[r2SCAN] AlAu6Sr2Zn [C2/m]: unit cell volume = 462.2 Å³, number of formula units Z = 2
[r²SCAN+rVV10] CuInSnTe4 [I-4]: unit cell volume (Z = 2) = 454.9 Å³
[r2SCAN] Au3Nb2 [I4/mmm]: unit cell volume (Z = 2) = 174.5 Å³, volume per atom = 17.45 Å³
[PBEsol] Ag2Li4BiSb [P4/nmm]: unit cell volume (Z = 2) = 283.7 Å³
[PBEsol+D3] K5PS [P4/mmm]: unit cell volume = 212.8 Å³, number of atoms in the cell = 7
[PBEsol] Au4GeK4Sn [C2]: unit cell volume = 555.8 Å³, number of formula units Z = 2, volume per atom = 27.79 Å³
[r2SCAN] Au3Ba2 [R-3m]: unit cell volume (hexagonal axes) = 480.7 Å³, number of atoms in the cell = 15
[PBEsol] C5HfTa4 [C2/m]: unit cell volume (Z = 2) = 223.9 Å³, volume per atom = 11.19 Å³
[r2SCAN] Al2Mn [P4/mmm] (remark: doubtful): unit cell volume (Z = 1) = 48.81 Å³, volume per atom = 16.27 Å³
[r2SCAN] Cs2HgTe2 [Ibam]: unit cell volume (Z = 4) = 939.2 Å³
[r2SCAN] Cd3Li2O4 [C2/m]: unit cell volume (18 atoms) = 222.1 Å³
[PBE] KNaIn7 [P3m1]: unit cell volume = 271.6 Å³, number of atoms in the cell = 9
[SevenNet-l3i5 (machine-learned potential)] Cu2Ga2O5Se2Sr3 [I4/mmm]: unit cell volume (28 atoms) = 433.6 Å³, volume per atom = 15.48 Å³
[LAK] Mg3O4Zn [P-6m2]: unit cell volume = 89.66 Å³, number of formula units Z = 1
[MACE-MPA-0 (machine-learned potential)] Ag3NaSSe3Zr [R3m]: unit cell volume (hexagonal axes) = 752.2 Å³, number of formula units Z = 3
[SevenNet-l3i5+D3(BJ) (machine-learned potential)] rutile (titanium(IV) oxide): unit cell volume (Z = 2) = 63.09 Å³
[r2SCAN] Ba2ZnS3 [Pnma]: unit cell volume = 644.6 Å³, number of formula units Z = 4
[r2SCAN] B2NaO6Sb [R-3]: unit cell volume (hexagonal axes) = 320.7 Å³, number of atoms in the cell = 30
[r2SCAN] AmBa2HfO6 [P4/mmm]: unit cell volume (10 atoms) = 157.7 Å³
[PBEsol] GaIn4PSb4 [R3m]: unit cell volume (hexagonal axes) = 950.6 Å³, number of atoms in the cell = 30, volume per atom = 31.69 Å³
[PBEsol] BaGe2PdSi [I4mm]: unit cell volume (Z = 2) = 204.3 Å³, volume per atom = 20.43 Å³
[PBE] GeHfN8Si4 [Pm]: unit cell volume (14 atoms) = 168.3 Å³
[r2SCAN] B2 CuSc [Pm-3m]: unit cell volume (Z = 1) = 33.90 Å³
[PBEsol] As2BaCoFe [I-4m2]: unit cell volume = 189.4 Å³, number of formula units Z = 2, volume per atom = 18.94 Å³